First-principles data

K3PtP2 in C2/c by r2SCAN+rVV10 => width of hyperbolic range 0.76 eV, mean interband ε2 from 800 to 2500 nm 0.58